| Compound | Space group | System | Functional | Remark | Result |
|---|---|---|---|---|---|
| monoclinic YTiP2O8 | C2 | - | r2SCAN+U | - | effective DOS Nv (T = 300 K) 5.2e+20 cm⁻³; energy separation to the next valence band of the same spin 2.29 eV; absolute energy difference between the majority- and minority-spin VBMs 2.23 eV |
| orthorhombic SnNa2Cs3P3 | Cmce | - | r2SCAN+rVV10 | - | energy above the convex hull 0.0 meV per atom; cohesive energy (E_coh) 2.65 eV per atom; density 3.91 g/cm³; formation energy with SOC -0.573 eV per atom |
| single-layer MoS2 in contact with TaS2 | - | - | r2SCAN+rVV10 | - | ideal work of separation (unrelaxed) 0.301 J m⁻²; vertical separation dz at the interface 3.31 Å; work function Φ of the contact 6.14 eV; E_vac(with sheet) − E_vac(without sheet) -0.191 eV |
| SrCa5Se6 | C2/m | - | PBEsol | doubtful | effective mass of electrons 0.37 mₑ |
| RbNaCd3O4 | Cm | - | r2SCAN | - | ⟨V_Bader⟩(Rb) 24.9 Å^3; ⟨V_Bader⟩(Na) 8.6 Å^3; ⟨V_Bader⟩(Cd) 18.2 Å^3; ⟨V_Bader⟩(O) 16.3 Å^3 |
| Fe2Ga5Al | C2/m | - | r2SCAN+rVV10 | - | net spin moment 0.00 Bohr magnetons per atom |
| monoclinic ScY7O12 | C2/c | p-type transport | r2SCAN + spin-orbit coupling | The holes are so heavy that they may hop rather than move in bands, which the calculation assumes | maximum PF/τ at room temperature 13 ×10¹⁰ W/(m K² s); maximum PF/τ at 600 K 15 ×10¹⁰ W/(m K² s); maximum PF/τ at 900 K 15 ×10¹⁰ W/(m K² s) |
| tetragonal InPt3Pd12 | P4/mmm | - | r2SCAN | - | 4d orbital population per Pd atom (occupied states) 9.3; occupied Pd 4d band center relative to the Fermi level -2.62 eV; 5d orbital population per Pt atom (occupied states) 9.0; occupied Pt 5d band center relative to the Fermi level -2.92 eV; 5s orbital population per In atom (occupied states) 1.1; occupied In 5s band center relative to the Fermi level -6.34 eV |
| orthorhombic BeZn3Te4 | Pmn2_1 | H_{i} center | r2SCAN+rVV10, against HSE06's band edges | - | donor CTL below the CB minimum 1.85 eV; EA − EV 0.78 eV; ionization energy of the deepest defect level, measured from the nearer band edge 0.78 eV; formation energy of H_i⁺ at the VBM 1.39 eV |
| cubic IrCrTaTi | F-43m | - | r2SCAN | - | G 109 GPa; Young's modulus (Y) 284 GPa; Poisson's ratio σ 0.31; density 13.3 g/cm³; bulk modulus B 245 GPa; universal elastic anisotropy (AU) 0.43 |
| hexagonal Pd6BaSi4 | P-6m2 | - | r2SCAN | - | ⟨V_Bader⟩(Ba) 21.9 Å^3; ⟨V_Bader⟩(Pd) 17.2 Å^3; ⟨V_Bader⟩(Si) 13.3 Å^3 |
| monoclinic AlRu2Y2 | C2/c | - | r2SCAN | - | intraband plasma frequency 2.74 eV; Fermi velocity vF (rms) 3.03 ×10⁵ m/s; ρ0λ product 21.0 ×10⁻¹⁶ Ω m²; min. plasma freq. 2.45 eV; highest plasma frequency ωp in any direction 2.94 eV; ρ0λ along the best axis 18.5 ×10⁻¹⁶ Ω m² |
| tetragonal Ga4Pd3ScLa2 | P-4m2 | - | r2SCAN | - | magnitude of the Sc quadrupole coupling constant 1.46 MHz; frequency of the uppermost Sc NQR line 0.314 MHz |
| c-Zr3N4 | - | neutral F_{i} center, 28-atom cell, Zr-rich | LDA | doubtful: it includes the strain energy of another functional's geometry | E_form -0.28 eV |
| rhombohedral Co3Ta(01-12) | R-3m | TaCo-terminated, with 2 Co beneath and, on the other side, terminated by 2 Co, with TaCo beneath | r2SCAN | - | surface energy averaged over both terminations 2.66 J m⁻²; mean tensile surface stress τ (in-plane average) 2.8 N/m |
| LiCaNdF6 | P3 | (10-11) surface | r2SCAN | - | E_surf 0.70 J m⁻² |
| hexagonal ReCaBaN3 | P6_3/mmc | - | r2SCAN | - | valence-band hole effective mass within the ab plane 19 mₑ; c-axis hole mass mh,c 0.31 mₑ |
| Zn8AgAu | P2/m | - | r2SCAN | - | density 9.143 g/cm³; ⟨dNN⟩ 2.645 Å; lattice parameter along the a axis 4.798 Å; cell parameter along the b axis 2.880 Å; lattice parameter c 11.03 Å; angle β between the conventional lattice vectors a and c 99.52 deg |
| monoclinic Ga2CdBr2Cl2 | C2/m | - | r2SCAN+rVV10 | - | ⟨V_Bader⟩(Cd) 16.5 Å^3; ⟨V_Bader⟩(Ga) 22.9 Å^3; ⟨V_Bader⟩(Br) 35.1 Å^3; ⟨V_Bader⟩(Cl) 28.8 Å^3 |
| monoclinic Al9Cu3Y2 | C2/c | - | r2SCAN | - | main component Vzz of the EFG tensor at Y -1.99 ×10²¹ V/m²; η of the EFG at Y 0.27 |
| tetragonal Pt6FeV | P4/mmm | - | r2SCAN | - | ⟨V_Bader⟩(V) 9.1 Å^3; ⟨V_Bader⟩(Fe) 9.6 Å^3; ⟨V_Bader⟩(Pt) 16.5 Å^3 |
| rhombohedral Rh4Mg3Sc | R-3m | - | r2SCAN | - | elastic stiffness constant C11 224 GPa; elastic stiffness constant C12 92.5 GPa; elastic stiffness constant C13 84.7 GPa; elastic stiffness constant C33 232 GPa; elastic stiffness constant C44 62.7 GPa; elastic stiffness constant C14 -6.9 GPa |
| monolayer SnO on Ru(10-11) | - | - | r2SCAN+rVV10 | - | ideal work of separation (unrelaxed) 1.992 J m⁻²; vertical separation dz at the interface 2.239 Å; work function Φ of the contact 5.093 eV; E_vac(with sheet) − E_vac(without sheet) -1.091 eV |
| tetragonal SnMgCu2Se4 | I-4 | p-type transport | r2SCAN + spin-orbit coupling | The undoped crystal's own electrons and holes change the coefficient by 10 μV/K or more up to 10¹⁸ per cm³ at 300 K, up to 10¹⁹ at 600 K and up to 10²⁰ at 900 K, and the second set's often at heavier doping and lower temperature too. Those values, of which some even have their sign reversed, hang on the gap, and on giving electrons and holes the same relaxation time. r2SCAN usually makes a gap too narrow. HSE06 gives these bands a gap of 0.93 eV | (PF/τ)_max (300 K, abs(S) ≥ 100 μV/K) 16 ×10¹⁰ W/(m K² s) |